germania (GeO2) (C2/c)
functional: r2SCAN meta-GGA
elastic constant C46: 19.9 GPa

calcium metasilicate (CaSiO3) (C2/m)
functional: r2SCAN meta-GGA
elastic constant C11: 141 GPa
elastic constant C12: 58.5 GPa
elastic constant C13: 34.0 GPa
elastic constant C22: 218 GPa
elastic constant C23: 42.6 GPa
elastic constant C33: 171 GPa

Co1 Fe14 Ge1 (Cmmm)
functional: r2SCAN meta-GGA
elastic constant C44: 45.6 GPa
elastic constant C55: 112 GPa
elastic constant C66: 111 GPa

Ca1 P1 Pd2 Si1 (I4mm)
functional: r2SCAN meta-GGA
elastic constant C11: 188 GPa
elastic constant C12: 61.3 GPa
elastic constant C13: 100 GPa
elastic constant C33: 195 GPa
elastic constant C44: 58.5 GPa
elastic constant C66: 26.6 GPa

In2 Mg1 Pt2 (Pmmn)
functional: r2SCAN meta-GGA
elastic constant C11: 173 GPa
elastic constant C12: 72.9 GPa
elastic constant C13: 113 GPa
elastic constant C22: 153 GPa
elastic constant C23: 90.1 GPa
elastic constant C33: 152 GPa

O24 P6 Ta3 Ti1 (P1)
functional: r²SCAN+U
elastic constant C24: -17.9 GPa
elastic constant C25: -4.3 GPa
elastic constant C26: 1.2 GPa
elastic constant C34: 0.9 GPa
elastic constant C35: 0.2 GPa
elastic constant C36: -0.3 GPa

Au1 Pt1 Zn1 Zr1 (F-43m)
functional: r2SCAN meta-GGA
elastic constant C11: 177 GPa
elastic constant C12: 155 GPa
elastic constant C44: -0.9 GPa

Ca2PdAuN (P4/mmm)
functional: r2SCAN meta-GGA
elastic constant C11: 134 GPa
elastic constant C12: 29.7 GPa
elastic constant C13: 52.0 GPa
elastic constant C33: 222 GPa
elastic constant C44: 31.0 GPa
elastic constant C66: 35.0 GPa

Hf2 Mn1 Si2 (C2/m)
functional: r2SCAN meta-GGA
elastic constant C46: -0.2 GPa

Co1 Ge2 La1 Ru1 (I-4m2)
functional: r2SCAN meta-GGA
elastic constant C11: 227 GPa
elastic constant C12: 91.8 GPa
elastic constant C13: 80.0 GPa
elastic constant C33: 151 GPa
elastic constant C44: 77.6 GPa
elastic constant C66: 90.6 GPa

LaCoF5 (C2/c)
functional: r²SCAN+U
elastic constant C11: 183 GPa
elastic constant C12: 34.7 GPa
elastic constant C13: 66.1 GPa
elastic constant C22: 120 GPa
elastic constant C23: 63.3 GPa
elastic constant C33: 110 GPa

MgNi2H3 (Cmce)
functional: r2SCAN meta-GGA
elastic constant C11: 187 GPa
elastic constant C12: 88.8 GPa
elastic constant C13: 74.5 GPa
elastic constant C22: 247 GPa
elastic constant C23: 95.1 GPa
elastic constant C33: 210 GPa

C5 Hf8 (R-3m)
functional: r2SCAN meta-GGA
elastic constant C11: 365 GPa
elastic constant C12: 101 GPa
elastic constant C13: 86.8 GPa
elastic constant C33: 327 GPa
elastic constant C44: 95.4 GPa
elastic constant C14: 14.9 GPa

Cl1 Hg2 P3 (C2/c)
functional: r2SCAN meta-GGA
elastic constant C44: 27.5 GPa
elastic constant C55: 27.6 GPa
elastic constant C66: 48.6 GPa
elastic constant C15: -16.5 GPa
elastic constant C25: -8.9 GPa
elastic constant C35: -5.5 GPa

Ba1 In2 O4 (Pnma)
functional: r2SCAN meta-GGA
elastic constant C44: 59.1 GPa
elastic constant C55: 67.0 GPa
elastic constant C66: 56.6 GPa

MoRuGe (P-6m2)
functional: r2SCAN meta-GGA
elastic constant C11: 437 GPa
elastic constant C12: 271 GPa
elastic constant C13: 92.4 GPa
elastic constant C33: 485 GPa
elastic constant C44: 74.5 GPa

Cu6 Ge2 La1 (P4/mmm)
functional: r2SCAN meta-GGA
elastic constant C11: 205 GPa
elastic constant C12: 43.2 GPa
elastic constant C13: 88.9 GPa
elastic constant C33: 166 GPa
elastic constant C44: 63.7 GPa
elastic constant C66: 29.3 GPa

Cu1 Mg1 Zr2 (P4mm)
functional: r2SCAN meta-GGA
elastic constant C11: 134 GPa
elastic constant C12: 37.4 GPa
elastic constant C13: 56.6 GPa
elastic constant C33: 124 GPa
elastic constant C44: 54.8 GPa
elastic constant C66: 32.2 GPa

C14H18O12S2Zn (P-1)
functional: r²SCAN+rVV10
elastic constant C45: 4.0 GPa
elastic constant C46: -1.9 GPa
elastic constant C56: 2.0 GPa

Ir1 Ni3 Sn4 Sr2 (P-4m2)
functional: r2SCAN meta-GGA
elastic constant C11: 142 GPa
elastic constant C12: 46.9 GPa
elastic constant C13: 71.2 GPa
elastic constant C33: 127 GPa
elastic constant C44: 35.5 GPa
elastic constant C66: 33.6 GPa

Ag4 Au1 In1 (C2/m)
functional: r2SCAN meta-GGA
elastic constant C46: 1.5 GPa

Pb1 S3 (P21/m)
functional: r²SCAN+rVV10
elastic constant C46: -1.9 GPa

La6 S3 Sb2 Si1 (C2/m)
functional: r²SCAN+rVV10
elastic constant C44: 67.1 GPa
elastic constant C55: 30.0 GPa
elastic constant C66: 29.6 GPa
elastic constant C15: 18.7 GPa
elastic constant C25: -8.5 GPa
elastic constant C35: -5.2 GPa

In2 La1 Sb1 (P4/mmm)
functional: r²SCAN+rVV10
elastic constant C11: 82.6 GPa
elastic constant C12: 51.3 GPa
elastic constant C13: 43.0 GPa
elastic constant C33: 75.7 GPa
elastic constant C44: 32.1 GPa
elastic constant C66: 29.4 GPa